Simulation summary

La4GeP [P4/mmm] by DFT (r2SCAN) → electrical resistivity at 300 K 33.5 μΩ-cm
tetragonal ScPd8 [I4/mmm, tetragonal] by DFT (r2SCAN) → EFG tensor eigenvalue V_zz for Sc -0.18 ×10²¹ V/m², (V_xx − V_yy)/V_zz at the Sc site 0.00, unsigned quadrupole coupling constant (QCC) of Sc 0.936 MHz, highest Sc NQR frequency 0.201 MHz
monoclinic Sr3W2O9 [C2/c, monoclinic] by r²SCAN shifted to the HSE06 gap → RI (λ = 589 nm, ⊥ ab plane) 2.10, refractive index for 589 nm light polarised parallel to the b-axis 2.18, a-axis refractive index at 589 nm 2.21
orthorhombic zirconium pentatelluride (ZrTe5) [Cmcm, orthorhombic] by r²SCAN + SOC (remark: The undoped crystal's own electrons and holes change the coefficient by 10 μV/K or more up to 10¹⁹ per cm³ at 300 K, up to 10²⁰ at 600 K and up to 10²⁰ at 900 K, and the second set's often at heavier doping and lower temperature too. Those values, of which some even have their sign reversed, hang on the gap, and on giving electrons and holes the same relaxation time. r2SCAN usually makes a gap too narrow. HSE06 gives these bands a gap of 0.07 eV) → intrinsic σ/τ along c at 300 K 1.6 ×10¹⁸ per Ω m s, intrinsic σ/τ along c at 600 K 8.2 ×10¹⁸ per Ω m s, intrinsic σ/τ along c at 900 K 20 ×10¹⁸ per Ω m s